With PET-OMat-S (machine-learned potential), we obtain for TaAg2 [Cmcm] a conventional cell volume (12 atoms) of 211.4 Å³ and a volume per atom of 17.62 Å³.